Calculated properties

We ran r2SCAN+rVV10 on tetragonal In2GeTe (I-42d, tetragonal) and found that its bulk over shear modulus is 2.18, its longitudinal sound speed is 3.63 km/s, its transverse sound speed is 1.94 km/s, its mean sound speed is 2.16 km/s, its Debye temperature is 202 K and its minimum lattice thermal conductivity is 0.41 W/(m K).

We ran DFT (r2SCAN) on B8 beryllium selenide and found that its bulk over shear modulus is 4.33, its longitudinal sound speed is 4.96 km/s, its transverse sound speed is 2.08 km/s, its mean sound speed is 2.36 km/s, its Debye temperature is 285 K and its minimum lattice thermal conductivity is 0.84 W/(m K).

We ran DFT (r2SCAN) on monoclinic LaBS3 (P21/m, monoclinic) and found that its bulk over shear modulus is 2.76, its longitudinal sound speed is 4.26 km/s, its transverse sound speed is 2.10 km/s, its mean sound speed is 2.36 km/s, its Debye temperature is 251 K and its minimum lattice thermal conductivity is 0.60 W/(m K).

When orthorhombic Co3Pd3Pt2 (Cmmm, orthorhombic) is calculated with DFT (r2SCAN) (remark: metallic, and in good metals electrons carry most of the heat), the bulk over shear modulus is 2.43, the longitudinal sound speed is 4.85 km/s, the transverse sound speed is 2.50 km/s, the mean sound speed is 2.80 km/s, the Debye temperature is 347 K and the minimum lattice thermal conductivity is 0.95 W/(m K).

We ran r2SCAN+U on Zn2FeV3O8 (R-3m) and found that its bulk over shear modulus is 2.69, its longitudinal sound speed is 7.33 km/s, its transverse sound speed is 3.65 km/s, its mean sound speed is 4.10 km/s, its Debye temperature is 554 K and its minimum lattice thermal conductivity is 1.7 W/(m K).

When titanite-type MnSi2O5 is calculated with r2SCAN+U, the bulk over shear modulus is 2.22, the longitudinal sound speed is 7.91 km/s, the transverse sound speed is 4.19 km/s, the mean sound speed is 4.69 km/s, the Debye temperature is 654 K and the minimum lattice thermal conductivity is 2.0 W/(m K).

We ran r2SCAN+rVV10 on monoclinic rhenium dioxytrifluoride (ReO2F3) (P21/c, monoclinic) and found that its bulk over shear modulus is 1.31, its longitudinal sound speed is 2.65 km/s, its transverse sound speed is 1.63 km/s, its mean sound speed is 1.80 km/s, its Debye temperature is 227 K and its minimum lattice thermal conductivity is 0.59 W/(m K).

We ran r2SCAN+U on monoclinic manganese(III) sulphate (Mn2(SO4)3) (P21/c, monoclinic) and found that its bulk over shear modulus is 1.71, its longitudinal sound speed is 5.67 km/s, its transverse sound speed is 3.25 km/s, its mean sound speed is 3.61 km/s, its Debye temperature is 468 K and its minimum lattice thermal conductivity is 1.3 W/(m K).

When Ca2NiRhO6 (C2/m) is calculated with r2SCAN+U, the bulk over shear modulus is 3.09, the longitudinal sound speed is 6.56 km/s, the transverse sound speed is 3.12 km/s, the mean sound speed is 3.51 km/s, the Debye temperature is 466 K and the minimum lattice thermal conductivity is 1.4 W/(m K).

We ran r2SCAN+rVV10 on triclinic C12H6N4 (P-1, triclinic) and found that its bulk over shear modulus is 2.35, its longitudinal sound speed is 4.18 km/s, its transverse sound speed is 2.18 km/s, its mean sound speed is 2.44 km/s, its Debye temperature is 334 K and its minimum lattice thermal conductivity is 1.0 W/(m K).

When tetragonal La2Sc2CSb2 (I4/mmm, tetragonal) is calculated with DFT (r2SCAN) (remark: metallic, and in good metals electrons carry most of the heat), the bulk over shear modulus is 1.66, the longitudinal sound speed is 4.75 km/s, the transverse sound speed is 2.75 km/s, the mean sound speed is 3.05 km/s, the Debye temperature is 311 K and the minimum lattice thermal conductivity is 0.67 W/(m K).

When La4CoAg2 (C2/m) is calculated with DFT (r2SCAN) (remark: metallic, and in good metals electrons carry most of the heat), the bulk over shear modulus is 3.04, the longitudinal sound speed is 2.69 km/s, the transverse sound speed is 1.29 km/s, the mean sound speed is 1.45 km/s, the Debye temperature is 140 K and the minimum lattice thermal conductivity is 0.31 W/(m K).

We ran DFT (r2SCAN) on hexagonal La2Pd7Al12 (P-6, hexagonal) (remark: metallic, and in good metals electrons carry most of the heat) and found that its bulk over shear modulus is 2.40, its longitudinal sound speed is 5.46 km/s, its transverse sound speed is 2.83 km/s, its mean sound speed is 3.16 km/s, its Debye temperature is 365 K and its minimum lattice thermal conductivity is 0.93 W/(m K).

We ran DFT (r2SCAN) on cubic triplatinum tetroxide (Pt3O4) (Pm-3n, cubic) (remark: metallic, and in good metals electrons carry most of the heat) and found that its bulk over shear modulus is 3.84, its longitudinal sound speed is 5.12 km/s, its transverse sound speed is 2.25 km/s, its mean sound speed is 2.54 km/s, its Debye temperature is 326 K and its minimum lattice thermal conductivity is 0.99 W/(m K).

When Mg2AuAs (Amm2) is calculated with DFT (r2SCAN) (remark: metallic, and in good metals electrons carry most of the heat), the bulk over shear modulus is 2.65, the longitudinal sound speed is 4.02 km/s, the transverse sound speed is 2.02 km/s, the mean sound speed is 2.26 km/s, the Debye temperature is 251 K and the minimum lattice thermal conductivity is 0.62 W/(m K).

When triclinic UP2O7 (P1, triclinic) is calculated with r2SCAN+U, the bulk over shear modulus is 2.23, the longitudinal sound speed is 4.09 km/s, the transverse sound speed is 2.16 km/s, the mean sound speed is 2.42 km/s, the Debye temperature is 281 K and the minimum lattice thermal conductivity is 0.72 W/(m K).

We ran DFT (r2SCAN) on monoclinic Ca2RhSi2 (C2/m, monoclinic) (remark: metallic, and in good metals electrons carry most of the heat) and found that its bulk over shear modulus is 1.49, its longitudinal sound speed is 5.78 km/s, its transverse sound speed is 3.44 km/s, its mean sound speed is 3.81 km/s, its Debye temperature is 414 K and its minimum lattice thermal conductivity is 0.94 W/(m K).

We ran DFT (r2SCAN) on triclinic RbY(SeO3)Cl2 (P-1, triclinic) and found that its bulk over shear modulus is 2.15, its longitudinal sound speed is 3.80 km/s, its transverse sound speed is 2.04 km/s, its mean sound speed is 2.28 km/s, its Debye temperature is 234 K and its minimum lattice thermal conductivity is 0.52 W/(m K).

When monoclinic NaTm(SO4)2 (P21/m, monoclinic) is calculated with DFT (r2SCAN), the bulk over shear modulus is 1.74, the longitudinal sound speed is 4.18 km/s, the transverse sound speed is 2.38 km/s, the mean sound speed is 2.65 km/s, the Debye temperature is 340 K and the minimum lattice thermal conductivity is 0.93 W/(m K).

When tetragonal HfNbMoZn (P4mm, tetragonal) is calculated with DFT (r2SCAN) (remark: metallic, and in good metals electrons carry most of the heat), the bulk over shear modulus is 3.19, the longitudinal sound speed is 4.59 km/s, the transverse sound speed is 2.16 km/s, the mean sound speed is 2.43 km/s, the Debye temperature is 280 K and the minimum lattice thermal conductivity is 0.74 W/(m K).

When Sr2Mg6Sn3 (P-62m) is calculated with DFT (r2SCAN) (remark: metallic, and in good metals electrons carry most of the heat), the bulk over shear modulus is 1.50, the longitudinal sound speed is 4.45 km/s, the transverse sound speed is 2.64 km/s, the mean sound speed is 2.92 km/s, the Debye temperature is 286 K and the minimum lattice thermal conductivity is 0.58 W/(m K).

We ran DFT (r2SCAN) on orthorhombic SrCa6Mg5 (Cmmm, orthorhombic) (remark: metallic, and in good metals electrons carry most of the heat) and found that its bulk over shear modulus is 2.01, its longitudinal sound speed is 4.53 km/s, its transverse sound speed is 2.48 km/s, its mean sound speed is 2.76 km/s, its Debye temperature is 254 K and its minimum lattice thermal conductivity is 0.50 W/(m K).

We ran DFT (r2SCAN) on rhombohedral AgCo3Pd2Se8 (R3m, rhombohedral) (remark: metallic, and in good metals electrons carry most of the heat) and found that its bulk over shear modulus is 3.78, its longitudinal sound speed is 4.30 km/s, its transverse sound speed is 1.90 km/s, its mean sound speed is 2.15 km/s, its Debye temperature is 238 K and its minimum lattice thermal conductivity is 0.63 W/(m K).

When monoclinic C6H4N3NaO3S (P21/c, monoclinic) is calculated with r2SCAN+rVV10, the bulk over shear modulus is 2.03, the longitudinal sound speed is 3.56 km/s, the transverse sound speed is 1.94 km/s, the mean sound speed is 2.17 km/s, the Debye temperature is 284 K and the minimum lattice thermal conductivity is 0.80 W/(m K).